Calculated properties

Formula  Space group  Method  Result
Ca2RhGa6  C2/m  DFT (r2SCAN)  mean Bader basin volume V_Bader of Ca 13.7 Å³; mean Bader basin volume V_Bader of Rh 22.8 Å³; mean Bader basin volume V_Bader of Ga 19.7 Å³
Pd3Ge2  Cmcm, no. 63  DFT (r2SCAN)  mean Bader basin volume V_Bader of Pd 16.8 Å³; mean Bader basin volume V_Bader of Ge 14.3 Å³
C10H8Cl2MnN2  Pban, no. 50  r2SCAN+rVV10  mean Bader basin volume V_Bader of N 13.3 Å³; mean Bader basin volume V_Bader of H 5.9 Å³; mean Bader basin volume V_Bader of Mn 10.8 Å³; mean Bader basin volume V_Bader of C 10.5 Å³; mean Bader basin volume V_Bader of Cl 29.5 Å³
CaBi3O(PO4)3  P21/m  DFT (r2SCAN)  mean Bader basin volume V_Bader of Ca 13.1 Å³; mean Bader basin volume V_Bader of Bi 19.1 Å³; mean Bader basin volume V_Bader of P 2.9 Å³; mean Bader basin volume V_Bader of O 16.3 Å³
GaZn2NiBa  P4/mmm, no. 123  DFT (r2SCAN)  mean Bader basin volume V_Bader of Ba 26.5 Å³; mean Bader basin volume V_Bader of Ni 16.1 Å³; mean Bader basin volume V_Bader of Zn 20.1 Å³; mean Bader basin volume V_Bader of Ga 21.9 Å³
Sn3Zn4CdSr2  P-4m2, no. 115  DFT (r2SCAN)  mean Bader basin volume V_Bader of Sr 20.4 Å³; mean Bader basin volume V_Bader of Cd 25.0 Å³; mean Bader basin volume V_Bader of Zn 19.7 Å³; mean Bader basin volume V_Bader of Sn 30.8 Å³
C18H18O4S2  C2  r2SCAN+rVV10  mean Bader basin volume V_Bader of C 9.7 Å³; mean Bader basin volume V_Bader of H 6.2 Å³; mean Bader basin volume V_Bader of O 15.2 Å³; mean Bader basin volume V_Bader of S 24.4 Å³
LiBaF3 (lithium barium fluoride)  Pm-3m, no. 221  DFT (r2SCAN)  mean Bader basin volume V_Bader of Li 2.7 Å³; mean Bader basin volume V_Bader of Ba 21.6 Å³; mean Bader basin volume V_Bader of F 12.9 Å³
CuFrSb2S4  C2/c, no. 15  r2SCAN+rVV10  mean Bader basin volume V_Bader of Fr 39.7 Å³; mean Bader basin volume V_Bader of Cu 14.8 Å³; mean Bader basin volume V_Bader of Sb 25.8 Å³; mean Bader basin volume V_Bader of S 29.1 Å³
ZrCuAgS3  Pnma, no. 62  DFT (r2SCAN)  mean Bader basin volume V_Bader of Ag 20.6 Å³; mean Bader basin volume V_Bader of Cu 11.5 Å³; mean Bader basin volume V_Bader of Zr 12.3 Å³; mean Bader basin volume V_Bader of S 25.5 Å³
Y3RuIn2  Cmmm  DFT (r2SCAN)  mean Bader basin volume V_Bader of Y 16.7 Å³; mean Bader basin volume V_Bader of Ru 30.5 Å³; mean Bader basin volume V_Bader of In 31.9 Å³
Nb4Mn2In5  P2/m  DFT (r2SCAN)  mean Bader basin volume V_Bader of Nb 17.0 Å³; mean Bader basin volume V_Bader of Mn 13.9 Å³; mean Bader basin volume V_Bader of In 22.3 Å³
Cr2Sr2BaO8  C2, no. 5  r2SCAN+U  mean Bader basin volume V_Bader of Ba 22.6 Å³; mean Bader basin volume V_Bader of Sr 16.4 Å³; mean Bader basin volume V_Bader of Cr 7.4 Å³; mean Bader basin volume V_Bader of O 14.5 Å³
CdK2Po2  Ibam, no. 72  r2SCAN+rVV10  mean Bader basin volume V_Bader of K 24.4 Å³; mean Bader basin volume V_Bader of Cd 23.4 Å³; mean Bader basin volume V_Bader of Po 63.4 Å³
ScGaSn  Cmcm  DFT (r2SCAN)  mean Bader basin volume V_Bader of Sc 12.3 Å³; mean Bader basin volume V_Bader of Ga 21.7 Å³; mean Bader basin volume V_Bader of Sn 28.8 Å³
Ba2GeTeSe5  Cmc21, no. 36  r2SCAN+rVV10  mean Bader basin volume V_Bader of Ba 27.2 Å³; mean Bader basin volume V_Bader of Ge 18.2 Å³; mean Bader basin volume V_Bader of Te 28.1 Å³; mean Bader basin volume V_Bader of Se 33.8 Å³
HgCaNa2Sb2  Pmc21, no. 26  r2SCAN+rVV10  mean Bader basin volume V_Bader of Na 10.6 Å³; mean Bader basin volume V_Bader of Ca 15.4 Å³; mean Bader basin volume V_Bader of Hg 30.4 Å³; mean Bader basin volume V_Bader of Sb 48.5 Å³
NiCsO2  C2/m, no. 12  r2SCAN+U  mean Bader basin volume V_Bader of Cs 36.9 Å³; mean Bader basin volume V_Bader of Ni 13.0 Å³; mean Bader basin volume V_Bader of O 16.2 Å³
Mg3Au5  P4/mmm  DFT (r2SCAN)  mean Bader basin volume V_Bader of Mg 5.6 Å³; mean Bader basin volume V_Bader of Au 24.7 Å³
C12H8N4S4Zn  C2/c  r2SCAN+rVV10  mean Bader basin volume V_Bader of Zn 11.3 Å³; mean Bader basin volume V_Bader of C 10.4 Å³; mean Bader basin volume V_Bader of N 16.8 Å³; mean Bader basin volume V_Bader of H 6.3 Å³; mean Bader basin volume V_Bader of S 29.0 Å³
CoFeO5P  Pnma, no. 62  r2SCAN+U  mean Bader basin volume V_Bader of Co 9.5 Å³; mean Bader basin volume V_Bader of Fe 7.8 Å³; mean Bader basin volume V_Bader of P 2.7 Å³; mean Bader basin volume V_Bader of O 13.5 Å³
AlMn4Ti5  P4/mmm, no. 123  DFT (r2SCAN)  mean Bader basin volume V_Bader of Ti 10.7 Å³; mean Bader basin volume V_Bader of Mn 17.2 Å³; mean Bader basin volume V_Bader of Al 18.6 Å³
LaMn5Ge3  Cmcm  DFT (r2SCAN)  mean Bader basin volume V_Bader of La 23.2 Å³; mean Bader basin volume V_Bader of Mn 14.1 Å³; mean Bader basin volume V_Bader of Ge 22.7 Å³
C11H10N2O  Cc, no. 9  r2SCAN+rVV10  mean Bader basin volume V_Bader of C 9.6 Å³; mean Bader basin volume V_Bader of H 6.3 Å³; mean Bader basin volume V_Bader of O 17.4 Å³; mean Bader basin volume V_Bader of N 11.0 Å³